r2SCAN+rVV10 with HSE06 band edges predicts that N on Se's site in CuAlSnSe4 (I-4) (in the growth that favours it most) (remark: further charges may be stable) has a formation energy with the Fermi level at midgap of 2.75 eV.